Computed values

When a film of tetragonal Zr5Te4 (100) on cubic CdSe (110) is calculated with r2SCAN+rVV10 (remark: this method failed a lab check: work of separation), the work of separation per unit area is 0.281 J/m2.
We ran r2SCAN+rVV10 on Hf(0001) on ZrO2(110) (polar orthorhombic hafnia structure) (remark: this method failed its lab check) and found that its interface separation energy is 2.42 J/m2, its work of adhesion (limited to the metal's work of cohesion) is 2.42 J/m2 and its Young's contact angle is 83 °.
When Pnma Ca3SiO(100) on F-43m BeS(110) is calculated with r2SCAN+rVV10, the work of separation per unit area is 0.56 J/m2, the minimum atom–atom distance between film and substrate is 2.78 angstrom and the interface dipole Δ is -1.44 eV.
We ran r2SCAN+rVV10 on a film of trigonal Sc2C (0001) on tetragonal InGaAs2 (112) [zincblende (110)] (remark: this method failed a lab check: work of separation) and found that its work of separation per unit area is 2.49 J/m2.
We ran r2SCAN+rVV10 on a film of orthorhombic Ge2ON2 (100) on hexagonal MoSe2 (0001) and found that its work of separation per unit area is 0.363 J/m2, its minimum atom–atom distance between film and substrate is 2.51 angstrom and its interface dipole Δ is 2.87 eV.
We ran r2SCAN+rVV10 on a film of cubic RbF (100) on orthorhombic InGaN2 (100) [wurtzite (11-20)] and found that its work of separation per unit area is 0.980 J/m2, its minimum atom–atom distance between film and substrate is 2.37 angstrom and its interface dipole Δ is -2.88 eV.
When Ti-ended 312 MAX-structured Ti3SiC2 (0001) with an Al3Sc (111) overlayer is calculated with r2SCAN+rVV10, the interface separation energy is 3.60 J/m2, the work of adhesion (limited to the metal's work of cohesion) is 3.00 J/m2, the Young's contact angle is 0 ° and the equilibrium interface separation deq is 2.48 angstrom.
We ran r2SCAN+rVV10 on Ia-3 Dy2O3(110) on R-3m NaN3(01-12) and found that its work of separation per unit area is 0.88 J/m2, its minimum atom–atom distance between film and substrate is 2.28 angstrom and its interface dipole Δ is 0.12 eV.
We ran r2SCAN+rVV10 on a film of cubic Ba3SnO (100) on L10 MnPt (001) and found that its work of separation per unit area is 2.41 J/m2, its minimum atom–atom distance between film and substrate is 2.79 angstrom and its work function of Ba3SnO minus that of MnPt is -2.28 eV.
We ran r2SCAN+rVV10 on orthorhombic perovskite-structured LaScO3 (100) with a Ni (001) overlayer (remark: this method failed a lab check: a work of adhesion's change between two substrates) and found that its interface separation energy is 1.78 J/m2, its work of adhesion (limited to the metal's work of cohesion) is 1.78 J/m2 and its Young's contact angle is 113 °.
When a film of orthorhombic BaCeO3 (010) on cubic PbSe (100) is calculated with r2SCAN+rVV10, the work of separation per unit area is 0.86 J/m2, the minimum atom–atom distance between film and substrate is 2.43 angstrom and the interface dipole Δ is -1.99 eV.
We ran r2SCAN+rVV10 on a film of cubic NaBr (100) on tetragonal KN3 (112), fit 2 and found that its work of separation per unit area is 0.296 J/m2, its minimum atom–atom distance between film and substrate is 2.39 angstrom and its interface dipole Δ is 0.721 eV.
We ran r2SCAN+rVV10 on ZrO2 (−111) (baddeleyite type) with an Os (0001) overlayer (remark: this method failed a lab check: a work of adhesion's change between two substrates) and found that its interface separation energy is 1.55 J/m2, its work of adhesion (limited to the metal's work of cohesion) is 1.55 J/m2 and its Young's contact angle is 125 °.
When a film of CdSb-type ZnAs (001) on orthorhombic Sr2Si (001) is calculated with r2SCAN+rVV10, the work of separation per unit area is 1.27 J/m2, the minimum atom–atom distance between film and substrate is 2.35 angstrom and the interface dipole Δ is 1.76 eV.
We ran r2SCAN+rVV10 on a film of hexagonal MoSe2 (0001) on chalcopyrite CuBS2 (110) and found that its work of separation per unit area is 0.280 J/m2, its minimum atom–atom distance between film and substrate is 3.31 angstrom and its interface dipole Δ is 0.0830 eV.
We ran r2SCAN+rVV10 on P41212 TeO2(100) on P-3m1 Mg3Sb2(0001) and found that its work of separation per unit area is 1.31 J/m2, its minimum atom–atom distance between film and substrate is 1.95 angstrom and its interface dipole Δ is -0.135 eV.
When a film of tetragonal CdSiAs2 (110) on trigonal La2O2S (01-11) is calculated with r2SCAN+rVV10, the work of separation per unit area is 0.55 J/m2, the minimum atom–atom distance between film and substrate is 1.66 angstrom and the interface dipole Δ is 1.28 eV.
When a film of cubic ScS (100) on cubic LuS (100) is calculated with r2SCAN+rVV10, the work of separation per unit area is 1.75 J/m2, the minimum atom–atom distance between film and substrate is 2.62 angstrom and the work function of ScS minus that of LuS is 0.320 eV.
When a film of 1T-PdTe2 (0001) on L10 MnPt (110) is calculated with r2SCAN+rVV10, the work of separation per unit area is 2.00 J/m2, the minimum atom–atom distance between film and substrate is 2.65 angstrom and the work function of PdTe2 minus that of MnPt is 0.31 eV.
We ran r2SCAN+rVV10 on a film of cubic AlP (110) on M'-GdTaO4 (001) and found that its work of separation per unit area is 1.14 J/m2, its minimum atom–atom distance between film and substrate is 1.78 angstrom and its interface dipole Δ is 1.06 eV.
When a film of tetragonal SrHBr (001) on cubic SrS (100), fit 2 is calculated with r2SCAN+rVV10, the work of separation per unit area is 0.225 J/m2, the minimum atom–atom distance between film and substrate is 3.54 angstrom and the interface dipole Δ is -0.0938 eV.
We ran r2SCAN+rVV10 on scheelite-structured BaWO4 (101) with a CuPd (110) overlayer (remark: this method failed a lab check: a work of adhesion's change between two substrates) and found that its interface separation energy is 0.63 J/m2, its work of adhesion (limited to the metal's work of cohesion) is 0.63 J/m2 and its Young's contact angle is 133 °.
When Fm-3m CaS(100) on Pm-3m UO3(100) is calculated with r2SCAN+rVV10, the work of separation per unit area is 0.82 J/m2, the minimum atom–atom distance between film and substrate is 2.39 angstrom and the interface dipole Δ is -1.32 eV.
We ran r2SCAN+rVV10 on a film of rock-salt NiO (100) on cubic CuBr (100) and found that its work of separation per unit area is 0.64 J/m2, its minimum atom–atom distance between film and substrate is 2.10 angstrom and its interface dipole Δ is -0.79 eV.
We ran r2SCAN+rVV10 on a film of bcc Ta (100) on tetragonal MoSi2 (001) and found that its work of separation per unit area is 5.03 J/m2, its minimum atom–atom distance between film and substrate is 2.70 angstrom and its work function of Ta minus that of MoSi2 is -0.33 eV.
When a film of orthorhombic PdF4 (010) on β-Lu2Si2O7 (110) is calculated with r2SCAN+rVV10, the work of separation per unit area is 0.890 J/m2, the minimum atom–atom distance between film and substrate is 2.24 angstrom and the interface dipole Δ is 2.75 eV.
We ran r2SCAN+rVV10 on MnP-structured PtSi (011) with an Au (001) overlayer and found that its interface separation energy is 2.40 J/m2, its work of adhesion (limited to the metal's work of cohesion) is 2.40 J/m2, its Young's contact angle is 44 ° and its equilibrium interface separation deq is 1.86 angstrom.
When a film of orthorhombic PtSi (100) on orthorhombic CaSO4 (100) is calculated with r2SCAN+rVV10 (remark: this method failed a lab check: work of separation), the work of separation per unit area is 0.73 J/m2.
We ran r2SCAN+rVV10 on a film of hexagonal HfB2 (10-11) on cubic ScAuSn (110) (remark: this method failed a lab check: work of separation) and found that its work of separation per unit area is 2.79 J/m2.
When a film of c-BN (110) on α-CdP2 (110), fit 3 is calculated with r2SCAN+rVV10, the work of separation per unit area is 0.467 J/m2, the minimum atom–atom distance between film and substrate is 2.27 angstrom and the interface dipole Δ is 0.273 eV.
When Ta-ended 211 MAX-structured Ta2AlC (0001) with a TiN (001) overlayer is calculated with r2SCAN+rVV10, the interface separation energy is 2.84 J/m2, the work of adhesion (limited to the metal's work of cohesion) is 2.84 J/m2, the Young's contact angle is 54 ° and the equilibrium interface separation deq is 2.16 angstrom.
When I4/mmm In(101) on Pm-3m LaMg(111), fit 3 is calculated with r2SCAN+rVV10, the work of separation per unit area is 1.91 J/m2, the minimum atom–atom distance between film and substrate is 3.02 angstrom and the work function of In minus that of LaMg is 1.49 eV.